First-principles data

At the r2SCAN level, NiPt5 (Cmmm, #65) shows a conventional cell volume (12 atoms) of 176.5 Å³. According to PBEsol, KUO3 (Pm-3m) has a conventional cell volume (Z = 1) of 78.68 Å³ and a volume per atom of 15.74 Å³. According to HSE06+D3(BJ), SSbSe (Cm, #8) has a conventional cell volume of 298.4 Å³ and a number of atoms in the cell of 12. According to MACE-MPA-0+D3(BJ) (machine-learned potential), monoclinic AsGe has a conventional cell volume (24 atoms) of 557.1 Å³. According to vdW-DF-cx, marcasite-type OsSb2 has a conventional cell volume (Z = 2) of 128.6 Å³ and a volume per atom of 21.43 Å³. According to MACE-MPA-0 (machine-learned potential), ScZn6Zr (P-6m2, #187) has a conventional cell volume (Z = 1) of 132.4 Å³. According to SevenNet-0 (machine-learned potential), In5La4S13 (Pbam, #55) has a conventional cell volume of 1063 Å³ and a number of atoms in the cell of 44. According to PET-OMat-S (machine-learned potential), γ-N4Si3 (Fd-3m, #227) has a conventional cell volume of 472.2 Å³ and a number of atoms in the cell of 56. At the PBEsol level, ZrSi2N4 (R3m) shows a conventional cell volume (hexagonal axes) of 435.5 Å³ and a number of formula units Z of 6. At the r2SCAN+rVV10 level, Ac4As3 (Pm-3m, #221) shows a conventional cell volume of 254.3 Å³ and a number of atoms in the cell of 7. At the WC level, K (Im-3m, #229) shows a conventional cell volume (2 atoms) of 138.8 Å³. According to PET-OMAD-S (machine-learned potential), tetragonal LaO4V has a conventional cell volume (Z = 4) of 371.1 Å³. According to PBEsol, Li3O9Ti4 (Amm2, #38) has a conventional cell volume of 323.5 Å³, a number of formula units Z of 2 and a volume per atom of 10.11 Å³. According to r2SCAN, Cu3P8SiSn3Zn (C2, #5) has a conventional cell volume (Z = 2) of 655.4 Å³. According to PBE+U, CdCrV3O10 (C2/m) has a conventional cell volume (Z = 4) of 929.4 Å³. At the PBEsol level, As2GaIn (P3m1, #156) shows a conventional cell volume of 101.8 Å³ and a number of formula units Z of 1. According to SevenNet-l3i5 (machine-learned potential), SSn3Te2 (P-3m1, #164) has a conventional cell volume (6 atoms) of 178.6 Å³ and a volume per atom of 29.77 Å³. According to r2SCAN, BaHfO8P2 (C2/m, #12) has a conventional cell volume of 357.1 Å³ and a number of atoms in the cell of 24. According to r2SCAN+rVV10, CaCl2·4H2O (P-1) has a conventional cell volume (Z = 2) of 310.2 Å³ and a volume per atom of 10.34 Å³. According to r2SCAN, Br6MnPt (R-3, #148) (remark: not the ground state) has a conventional cell volume (hexagonal axes, 24 atoms) of 635.4 Å³. At the r2SCAN level, AlCo3O6 (R3, #146) shows a conventional cell volume (hexagonal axes, Z = 3) of 253.8 Å³. According to MACE-MPA-0 (machine-learned potential), CrRh2Sn (I4/mmm, #139) has a conventional cell volume of 122.9 Å³ and a number of atoms in the cell of 8. At the PET-MAD-S 1.6 (machine-learned potential) level, BaF8Pb3 (Pm-3m, #221) shows a conventional cell volume (Z = 1) of 215.7 Å³ and a volume per atom of 17.98 Å³. According to r2SCAN, CsF3Zn (P6_3/mmc, #194) has a conventional cell volume of 179.4 Å³ and a number of formula units Z of 2.